Simulation summary

At the DFT (r2SCAN) level, La₂Ir₄InSi₃ (P4̄m2) shows a bulk modulus B_0 of 165 GPa.